Calculated properties

| Crystal | Symmetry | Case | Method | max. power factor/τ (T = 300 K) [×10¹⁰ W/(m K² s)] | max. power factor/τ (T = 600 K) [×10¹⁰ W/(m K² s)] | max. power factor/τ (T = 900 K) [×10¹⁰ W/(m K² s)] |
|---|---|---|---|---|---|---|
| Ba4Sn3O10 | I4/mmm | electrons | r2SCAN + SOC | 2.7 | 6.9 | 11 |